DFT results

[r²SCAN+rVV10 with HSE06 band edges] AgInGeTe4 (I-4), Pr on Ag's site (remark: further charges may be stable): number of unpaired spins in the +2 charge state (4f electrons not counted) = 0.00, number of unpaired spins in the +1 charge state (4f electrons not counted) = 1